Calculated properties

Nb$_3$Pd$_2$ [I4/mmm] by r²SCAN => interband ε$_2$ at 3 eV 17, interband ε$_2$ at 5 eV 12
Sc$_3$IrO$_7$ [C222$_1$] by r²SCAN (remark: elastically unstable) => crystal density 5.89 g cm⁻³
Mn5Ga6 [C2/m] by r²SCAN => largest phonon frequency in the Brillouin zone 258 1/cm, first moment of the normalized phonon density of states 162 1/cm, Debye temperature from the mean phonon frequency 311 K, maximum phonon gap 0 1/cm, zero-point vibrational energy (ZPVE) 30.2 meV per atom, heat capacity per unit mass at constant volume and 298 K 0.375 J/(g K)
Ba(N$_3$)Br [P2$_1$/m] by r²SCAN => NN N–N separation 1.17 Å, Ba–N nearest-neighbor distance 2.95 Å, Ba–Br nearest-neighbor distance 3.24 Å
Ga$_2$Al$_6$As$_5$Sb$_3$ [Cm], neutral V$_{\mathrm{As}}$ center (site 3 of 5), calculated in a cell of 48 atoms by r²SCAN => theoretical ε(lowest unoccupied) − ε(highest occupied) 0.000 eV
Co$_2$CuGe$_2$ [Pmma] by r²SCAN => ρλ product along the least favorable axis 28.1 ×10⁻¹⁶ Ω m², spin polarization P of the electric current 5 %
InSe/MoS$_2$ bilayer by HSE06 with r²SCAN's spin-orbit shift => theoretical energy gap of MoS$_2$ 2.074 eV, theoretical energy gap of InSe 2.388 eV
CrB-type HfPt, (0 1 0) surface, terminated by Hf over Pt by r²SCAN => mean in-plane tensile surface stress 1.9 N/m
RuNi5 [Pmmn], (001) surface, 10.0 Å film by CHGNet 0.3.0 (machine-learned potential) => surface formation energy 2.10 J/m^2
Ti$_6$In$_2$C [Fm$\bar{3}$m] by BEEF-vdW => net spin moment 0.26 μB/atom
CaCdOS [P63mc] by DFT-LDA => volume per atom 18.5 A^3/atom
Ca$_2$NiPtO$_6$ [C2/m] by r²SCAN+U => mean Bader basin volume V$_{Bader}$ of Ca 11.5 Å^3, mean Bader basin volume V$_{Bader}$ of Ni 8.2 Å^3, mean Bader basin volume V$_{Bader}$ of Pt 11.2 Å^3, mean Bader basin volume V$_{Bader}$ of O 12.0 Å^3
Y$_3$Sb [P4$_2$/n] by r²SCAN+rVV10 => d ln M/d ln V 0.12
film of HfZrO$_4$(10$\bar{2}$) (P2$_1$) [ferroelectric hafnia (210)] on ZnO(11$\bar{2}$0) (P6$_3$mc) by r²SCAN+rVV10 with HSE06 band edges => VBO (HfZrO$_4$ relative to ZnO) -0.265 eV, CBO (HfZrO$_4$ relative to ZnO) 2.93 eV
LuGeNO$_2$ [Imma], keeping the LaGeNO$_2$ lattice by r²SCAN => wavenumber of the lowest-lying optical phonon at the Brillouin zone centre (negative if imaginary) -163.4 1/cm
Ge$_2$O$_3$F$_2$ [P$\bar{1}$] by r²SCAN (remark: without LO-TO splitting) => highest-frequency Γ mode without LO–TO splitting 897 1/cm
LaYSbTe [R3m], neutral V$_{\mathrm{Y}}$ center, calculated in a cell of 28 atoms by HISS => density of electronic states g(E) within roughly 0.4 eV on either side of the Fermi level 0.283 states/eV per atom
LaIr$_4$B$_4$ [P4$_2$/n], electrons in the conduction band by r²SCAN + spin-orbit coupling (remark: The undoped crystal's own electrons and holes change the coefficient by 10 μV/K or more up to 10²¹ per cm³ at 300 K, up to 10²¹ at 600 K and up to 10²¹ at 900 K, and the second set's often at heavier doping and lower temperature too. Those values, of which some even have their sign reversed, hang on the overlap, and on giving electrons and holes the same relaxation time. r2SCAN can close a real gap. HSE06 gives these bands no gap) => thermopower at 300 K for a doping level of 1e+18 cm⁻³ 4 μV K⁻¹, thermopower at 300 K for a doping level of 1e+19 cm⁻³ 4 μV K⁻¹, thermopower at 300 K for a doping level of 1e+20 cm⁻³ 5 μV K⁻¹, thermopower at 300 K for a doping level of 1e+21 cm⁻³ 6 μV K⁻¹
NiAuSn$_2$ [Pmmn] by r²SCAN => DOS at E$_F$ 0.43 per eV per atom
Hf$_{0.8}$Al$_{0.15}$Zr$_{0.05}$O$_x$N$_y$ glass (N/(N+O) = 0.27) by r²SCAN+rVV10 (remark: a learned potential made the glass; this method failed its lab check; its conductivities tend to be low) => k$_{AF}$ (T = 100 K) 0.396 W/mK, k$_{AF}$ (T = 150 K) 0.547 W/mK, k$_{AF}$ (T = 200 K) 0.665 W/mK, k$_{AF}$ (T = 250 K) 0.753 W/mK, k$_{AF}$ (T = 400 K) 0.899 W/mK, k$_{AF}$ (T = 500 K) 0.945 W/mK
Ni$_{0.062}$Mg$_{0.938}$S [Fm$\bar{3}$m], disordered solid solution by r²SCAN => ΔH$_{mix}$ 12.0 meV per atom, symmetric Margules parameter W 0.408 eV per shared site, crystal density 2.79 g cm⁻³, volume in excess of the Vegard's law prediction 0.2 %
Sr$_3$Au$_4$Bi$_2$ [C2/m] by r²SCAN+rVV10 => NN Au–Au separation 2.69 Å, Au–Bi nearest-neighbor distance 2.80 Å, Sr–Au nearest-neighbor distance 3.38 Å
NaBS2 [R-3c], electrons by r²SCAN + spin-orbit coupling => thermopower at 900 K for a doping level of 1e+18 cm⁻³ -784 μV K⁻¹, thermopower at 900 K for a doping level of 1e+19 cm⁻³ -585 μV K⁻¹, thermopower at 900 K for a doping level of 1e+20 cm⁻³ -386 μV K⁻¹, thermopower at 900 K for a doping level of 1e+21 cm⁻³ -184 μV K⁻¹
cobalt pyroborate [P$\bar{1}$], (1 0 $\bar{2}$) surface, terminated by O over O and Co$_2$B$_2$O, from the bulk band edges by HSE => surface electron affinity (EA) 2.06 eV
LiSr$_2$SiO$_4$F [P2$_1$/m], at T = 300 K by r²SCAN => a-axis κ$_{ph}$ within one 100 nm crystallite 1.2 W/mK, lattice thermal conductivity along the b axis within a single 100 nm grain 1.6 W/mK, single-grain lattice thermal conductivity κ$_l$ (c axis, 100 nm grain) 1.4 W/mK
Pd$_2$NiGa [Fmmm] by r²SCAN + spin-orbit coupling => orbital magnetic moment of nickel with spins along the b axis 0.047 μ_B
Sn$_2$S$_3$Se [C2/m], ultrathin sheet, 2-layer slab by PET-MAD-S 1.6+D3(BJ) (machine-learned potential) => energy of cleavage 0.31 J/m^2
K$_3$Na$_2$SnP$_3$ [Cmce], Mg$_{\mathrm{Na}}$ center, on the 8d position, fractional coordinates 0.24, 0, 0 by r²SCAN+rVV10 with HSE06 band edges (remark: further charges may be stable) => number of unpaired electrons in the +1 charge state 0.00, number of unpaired electrons in the 0 charge state 1
Na(110) on Ta2O5(100) (B-type pentoxide structure) by r²SCAN+rVV10 with HSE06 band edges => barrier height Φ$_{Bn}$ 0.40 eV
RbKZrBr$_6$ [P$\bar{3}$1c] by HSE => theoretical band-gap energy 4.06 eV
low-temperature Mn$_4$Al$_{11}$ by r²SCAN + spin-orbit coupling => magnetocrystalline anisotropy energy per unit volume 0.13 MJ/m³, magnetocrystalline anisotropy energy 0.042 meV per magnetic atom, spin magnetisation 0.12 T
Ba$_3$AlAs$_3$ [Cmce] by r²SCAN+rVV10 => Al–As nearest-neighbor distance 2.50 Å, Ba–As nearest-neighbor distance 3.28 Å, Ba–Al nearest-neighbor distance 3.32 Å